Computed values

1. cubic perovskite KMnF3 [Pm-3m]: revPBE+D3 unit cell volume 77.55 Å³, number of atoms in the cell 5
2. TaOBrCl2 [C2/m]: r2SCAN+rVV10 unit cell volume 475.6 Å³, number of formula units Z 4
3. NiTi3S6 [R-3]: r²SCAN unit cell volume (hexagonal axes) 515.4 Å³, number of formula units Z 3
4. orthorhombic intermetallic Ta2Al5Co [Cmmm]: PET-OMat-S (machine-learned potential) (remark: not the ground state) cell volume V 247.3 Å³, number of formula units Z 2
5. B2 GaNi: r²SCAN conventional cell volume (2 atoms) 23.81 Å³
6. cubic intermetallic Zn3PdCu4 [Im-3m]: SOGGA volume of the unit cell (16 atoms) 198.8 Å³
7. SiP [C2/m]: vdW-DF3-opt2 unit cell volume 483.4 Å³, number of atoms in the cell 24, volume per atom 20.14 Å³
8. trigonal CaYZn2Ge2 (calcium yttrium zinc germanide) [P-3m1]: HSEsol cell volume (Z = 1) 123.1 Å³